First-principles data

crystal, space group, functional, result
Al6NP2As3, "Cm, No. 8", PET-MAD-S 1.6 (machine-learned potential), unit cell volume (24 atoms) 471.1 Å³
Tl3SbF6, "R3, No. 146", SevenNet-l3i5 (machine-learned potential), unit cell volume (hexagonal axes) 664.4 Å³; number of atoms in the cell 30